Crystal, Space group, Method, σ_abs/V for a small spherical nanoparticle in water at λ = 400–700 nm [μm²/μm³], σ_abs/V for a small spherical nanoparticle in water at λ = 700–1350 nm [μm²/μm³]
PRb, Pnma, r2SCAN+rVV10, 13, 6.5